Simulation summary

Q: What does HSE06 with spin–orbit coupling give for valence-band holes in monoclinic Ga2Ba2SiO7 (#4) (remark: The holes are so heavy that they may hop rather than move in bands, which the calculation assumes)?
A: The thermopower S with 1e+18 carriers/cm³ at 300 K is 748 uV/K, the thermopower S with 1e+19 carriers/cm³ at 300 K is 549 uV/K, the thermopower S with 1e+20 carriers/cm³ at 300 K is 350 uV/K and the thermopower S with 1e+21 carriers/cm³ at 300 K is 143 uV/K.

Task: estimate the r2SCAN result for tetragonal Al2Ga2InAs5 (#119) (+3% uniaxial strain along [110]).
Answer: lowest optical-branch frequency at the BZ center (negative for an imaginary mode) 53.74 1/cm

Q: What does r2SCAN give for NiSnGe (F-43m)?
A: The bulk modulus B is 106 GPa.

Q: What does r2SCAN give for tetragonal PdMn4Zr5 (#123)?
A: The net magnetic moment μ is 0.00 μB/atom.

Q: What does r2SCAN+U+rVV10 give for cubic VNa6Br6Cl2 (#225)?
A: The E above hull is 18 meV/atom and the density is 3.22 g/cm^3.

Task: estimate the r2SCAN result for Ca8AuGa2 (C2/m).
Answer: stiffness matrix element C44 25.2 GPa, stiffness matrix element C55 11.6 GPa, stiffness matrix element C66 24.4 GPa, stiffness matrix element C15 -5.8 GPa, stiffness matrix element C25 -0.2 GPa and stiffness matrix element C35 -2.2 GPa

Q: What does r2SCAN+DMFT at 600 K give for cubic TiLi3N2 (#206) (double counting: following, bands: r2scan, kelvin: 600)?
A: The proportion of states on the magnetic ions at the poorer edge of the DMFT band gap, defined as 0 if the gap is absent or set by a broad band is 0.00 %.

Q: What does r2SCAN+rVV10 and r2SCAN give for monoclinic CdAg2SiTe3S (#8) (remark: signs depend on the cell's orientation)?
A: The piezoelectric coefficient d11 is 2.4 pC/N, the piezoelectric coefficient d12 is -0.9 pC/N, the piezoelectric coefficient d13 is -0.7 pC/N, the piezoelectric coefficient d15 is -8.6 pC/N, the piezoelectric coefficient d24 is 8.3 pC/N and the piezoelectric coefficient d26 is 4.4 pC/N.

Task: estimate the r2SCAN shifted to the HSE06 gap result for monoclinic V2CoAg2S6 (#12).
Answer: calculated excess of the optical onset over the energy gap 0.07 eV, photon energy hν at the 10 per micron onset of direct absorption 1.67 eV, α_direct at λ = 589 nm 14 per μm and limiting efficiency of a 0.5-micrometre-thick solar cell based on the direct absorption spectrum 31.4 %

Task: estimate the PBEsol result for monoclinic Zn6ScZrY4 (#12).
Answer: mean atomic volume 20.5 A^3/atom

Q: What does r2SCAN+rVV10 give for the Ag(111)/YPO4(110) interface (remark: this method failed a lab check: work of separation)?
A: The ideal work of separation (W_sep) is 0.584 J m⁻².

Q: What does r2SCAN give for monoclinic SnGa2Sc8 (#12)?
A: The average Bader charge of Sc is 0.91 e, the average Bader charge of Ga is -2.44 e and the average Bader charge of Sn is -2.41 e.

Q: What does r2SCAN give for rhombohedral Zr3Sc5N8 (#166)?
A: The avg. Bader vol. (Sc) is 8.9 Å^3, the avg. Bader vol. (Zr) is 11.0 Å^3 and the avg. Bader vol. (N) is 13.6 Å^3.

Task: estimate the r2SCAN result for tetragonal AlOs2V2 (#139).
Answer: bandgap calculated with spin–orbit coupling (SOC) 0.00 eV

Task: estimate the r2SCAN result for tetragonal LiCmF4 (#88).
Answer: E above hull 18 meV/atom, atomization energy per atom 5.36 eV/atom, density 7.03 g/cm^3, M_tot 0.00 μB per formula unit and formation energy E_f calculated with spin–orbit coupling (SOC) -3.867 eV/atom

Task: estimate the r2SCAN result for tetragonal ordered GeSe0.5Te0.5 (#122).
Answer: density of states within about 0.2 eV of the Fermi energy 0.416 states/eV per atom